Calculated properties

Q: What does r2SCAN+rVV10 give for monoclinic Tl3DyAc2Te6 (C2/m, No. 12)?
A: The electron effective mass at 3° from the a axis is 0.39 m_e, the me* along b is 0.89 m_e and the electron effective mass me* at 3° from the (001) normal is 1.3 m_e.

Q: What does r2SCAN+D3(BJ) give for Cu substituting for Zn in LiZnCl3 (Cmc21) (1 in 6)?
A: The substitutional energy is 2.41 eV.